Computed values

Crystal, Symmetry, Theory, DOS at the Fermi level [per eV per atom]
tetragonal BaRuIrSi2, I-4m2, DFT-r2SCAN, 0.33
orthorhombic ordered Ta0.75Nb0.25Mo2, Immm, DFT-r2SCAN, 0.41
hexagonal ScIrSn, P-62m, DFT-r2SCAN, 0.45
Mg6AlSn, Amm2, DFT-r2SCAN, 0.35
monoclinic La4Cu2N, C2/m, DFT-r2SCAN, 0.65
triclinic VRu2Ir, P1, DFT-r2SCAN, 0.66
hexagonal Ca2AuAl3, P6_3/mmc, DFT-r2SCAN, 0.29
MgPt12In3, P4/mmm, DFT-r2SCAN, 0.80
Cs12O3Cl5, P-62m, r2SCAN+rVV10, 0.098
Sc8HfZr2, C2/m, DFT-r2SCAN, 1.32
tetragonal Fe2RuRh9, P4/mmm, DFT-r2SCAN, 0.91
β-uranium disilicide, -, DFT-r2SCAN, 0.69
monoclinic RbCuTiTe2Se, P2_1/m, r2SCAN+rVV10, 0.14
tetragonal Rh6IrPt, P4/mmm, DFT-r2SCAN, 1.16
tetragonal Nb2Ga, I4/mcm, DFT-r2SCAN, 0.54
CaMg14Ti, P-6m2, DFT-r2SCAN, 0.52
monoclinic La2PdPt, P2_1/m, DFT-r2SCAN, 0.72
tetragonal La5AlSe4, I4/m, r2SCAN+rVV10, 0.41
LiCaSn, P-6m2, DFT-r2SCAN, 0.34
Ti3TlC, Pm-3m, DFT-r2SCAN, 0.58
monoclinic Mg7Zn2In2, C2/m, DFT-r2SCAN, 0.36
Y3Pd12Sb, P4/mmm, DFT-r2SCAN, 0.27
Ru2MoSi, P4/mmm, DFT-r2SCAN, 0.52
tetragonal Ca2AgAu4Si3, P-4m2, DFT-r2SCAN, 0.34